Simulation summary

Formula  Symmetry  System  Theory  Remark  Result
Ir₂ZnS₄  Fd3̄m  -  DFT-r2SCAN  -  temperature coefficient of the valence band edge at 300 K (fixed lattice) 0.18 meV/K; shift of the valence band top due to zero-point vibrations in a fixed cell 32 meV; fixed-lattice ΔE_VBM(300 K) 69 meV
Sc₂BSe  P6₃/mmc  -  DFT-PBEsol  -  magnetization M 0.00 μ_B/atom
Cd2OS  P3m1  -  DFT-r2SCAN  -  real dielectric function ε1(633 nm) 5.3; optical dielectric constant (imaginary part, 633 nm) 1.7
InPt₂Pd₂  C2/c  -  r²SCAN+DMFT at 600 K with a fixed double counting  -  magnetic-ion PDOS normalized to the total DOS at the poorer DMFT gap edge (0 when the gap is absent or determined by a wide band) 0.00 %
c-BP  -  at 600 K  DFT-r2SCAN  -  heat-carrier mean free path (median) 220 nm; median group velocity of heat-carrying phonons 6.5 km s⁻¹; thermal-conductivity-weighted median phonon lifetime 33 ps
2H-WS₂  P6₃/mmc  tungsten vacancy neighboring oxygen on the sulfur site (V(W)–O(S))  DFT-r2SCAN  O_S–v_W(-3) may not be converged; v_W(-3) may not be converged  binding energy Eb (> 0 is attractive) for (O(S)–V(W))³⁻ from O(S)⁰ + V(W)³⁻ 0.45 eV
GaIn₃Se₄  R3m  -  HSE06+D3(BJ)  without LO-TO splitting  highest phonon wavenumber at q = 0 (without LO–TO splitting) 272 1/cm
Ta₂Y₂C₃  C2/m  -  DFT-r2SCAN  -  bare plasma frequency ωpl 3.25 eV; rms band velocity at the Fermi level 3.80 ×10⁵ m/s; ρ·λ 19.8 ×10⁻¹⁶ Ω m²; lowest free-carrier plasma energy 2.10 eV; ωp,max 4.38 eV; ρλ along the most favorable axis 11.0 ×10⁻¹⁶ Ω m²